Simulation summary

Crystal	Space group	Functional	E_onset (direct absorption, α = 1/μm) [eV]	Calculated absorption edge offset above E_g [eV]	E_onset (direct absorption, α = 10/μm) [eV]	Absorption coefficient at 589 nm from direct transitions [per μm]	Ideal solar conversion efficiency of a 0.5 micron thick PV cell without phonon-assisted absorption [%]
CsHIBr	Pm	r2SCAN+rVV10 shifted to the HSE06 gap	5.04	0.09	5.16	0.00	0.0
Cs3LaY2S6	C2/m	r2SCAN+rVV10 shifted to the HSE06 gap	3.57	0.41	3.76	0.00	1.0
Ba3CeNi2O8	P-3m1	r2SCAN+U shifted to the HSE06 gap	3.12	0.17	3.45	0.00	3.0
KCuC2	P42/mmc	r2SCAN shifted to the HSE06 gap	3.10	0.01	3.36	0.00	3.4
Ba2CoO4	Pnma	r2SCAN+U shifted to the HSE06 gap	3.23	0.04	3.40	0.00	2.6
YUCl6	R-3	r2SCAN+U shifted to the HSE06 gap	3.01	0.01	3.21	0.00	4.4
B2H6	P21/c	r2SCAN+rVV10 shifted to the HSE06 gap	6.95	0.15	7.24	0.00	0.0
Sr2LaSbO6	P21/c	r2SCAN shifted to the HSE06 gap	6.03	0.51	6.41	0.00	0.0
BiCdVO5	Pna21	r2SCAN shifted to the HSE06 gap	3.99	0.06	4.40	0.00	0.0
C14H12ClNO2	P-1	r2SCAN+rVV10 shifted to the HSE06 gap	4.11	0.04	4.15	0.00	0.0
K2LiReO4	I-4	r2SCAN shifted to the HSE06 gap	3.06	0.10	3.10	0.00	3.3
LiFeF6	P42nm	r2SCAN+U shifted to the HSE06 gap	4.04	0.36	4.22	0.00	0.0
MnZr(AsO4)2	I-4m2	r2SCAN+U shifted to the HSE06 gap	4.92	0.64	5.88	0.00	0.0
Zn3(BO3)2	C2/c	r2SCAN shifted to the HSE06 gap	5.44	0.65	6.71	0.00	0.0
Sr3In2F12	P4/mbm	r2SCAN shifted to the HSE06 gap	7.27	0.15	8.12	0.00	0.0
RbLi2CuSe2	I4/mmm	r2SCAN+rVV10 shifted to the HSE06 gap	4.00	0.73	4.19	0.00	0.1
RuO4	C2/c	r2SCAN+rVV10 shifted to the HSE06 gap	3.63	0.09	3.71	0.00	0.8
K(NH3)2Cl	C2/c	r2SCAN+rVV10 shifted to the HSE06 gap	6.07	0.08	6.89	0.00	0.0
KLuCoO3	Cmcm	r2SCAN+U shifted to the HSE06 gap	3.57	0.03	4.70	0.00	0.8
C14H17NO2	P21	r2SCAN+rVV10 shifted to the HSE06 gap	5.59	0.05	5.66	0.00	0.0
CsAlF4·2H2O	C2/c	r2SCAN shifted to the HSE06 gap	9.21	0.57	9.79	0.00	0.0
Ba2YbTaO6	I4/m	r2SCAN shifted to the HSE06 gap	5.03	0.10	5.10	0.00	0.0
C4H12BN	P-1	r2SCAN+rVV10 shifted to the HSE06 gap	7.17	0.32	7.65	0.00	0.0
C24H40FeN2O4	P-1	r2SCAN+rVV10 shifted to the HSE06 gap	5.38	0.64	5.43	0.00	0.0